| formula | symmetry | theory | result |
|---|---|---|---|
| gallium phosphide | P6₃/mmc, no. 194 | optB88-vdW | cell volume V (4 atoms) 101.4 Å³ |
| Ca3MgAg2 | P4/mmm | HISS | cell volume V 171.4 Å³; number of formula units Z 1; volume per atom 28.56 Å³ |
| YGaI | P-3m1, no. 164 | vdW-DF2 | cell volume V 190.4 Å³; number of formula units Z 2 |
| NbMo3 | P4/mmm | r2SCAN meta-GGA | cell volume V (Z = 1) 64.56 Å³; volume per atom 16.14 Å³ |